r2SCAN run on Al2In3Sb5 (I-4m2, No. 119) finished: volume of the conventional unit cell (20 atoms) = 655.9 Å³
LDA run on rock-salt CaTe finished: volume of the conventional unit cell (Z = 4) = 242.1 Å³
r2SCAN run on Zr2Ir6B (Fm-3m) finished: volume of the conventional unit cell = 526.0 Å³, number of atoms in the cell = 36
HSE06 run on TiZrSr2O6 (Fm-3m, No. 225) finished: volume of the conventional unit cell (40 atoms) = 517.0 Å³
r2SCAN run on Ir8Bi3Sb5Se6S2 (P1, No. 1) finished: volume of the conventional unit cell (Z = 1) = 484.8 Å³
SevenNet-l3i5 (machine-learned potential) run on In4PSb3 (P-4m2) finished: volume of the conventional unit cell (8 atoms) = 271.6 Å³
r2SCAN run on NiDy2As2 (R-3m, No. 166) finished: volume of the conventional unit cell (hexagonal axes) = 612.3 Å³, number of atoms in the cell = 30
r2SCAN run on Sr2BN2Br (R-3m, No. 166) finished: volume of the conventional unit cell (hexagonal axes, Z = 3) = 392.5 Å³
LDA run on WNi2Au (P4/mmm) finished: volume of the conventional unit cell (4 atoms) = 51.94 Å³, volume per atom = 12.98 Å³
PET-OMat-S (machine-learned potential) run on Ru3OsP8 (C2/m, No. 12) finished: volume of the conventional unit cell (24 atoms) = 355.0 Å³, volume per atom = 14.79 Å³
PBEsol run on Y3LiS3TeSe (P-6, No. 174) finished: volume of the conventional unit cell (9 atoms) = 319.2 Å³
r2SCAN run on Al4TaTi (Amm2, No. 38) finished: volume of the conventional unit cell (12 atoms) = 189.4 Å³, volume per atom = 15.78 Å³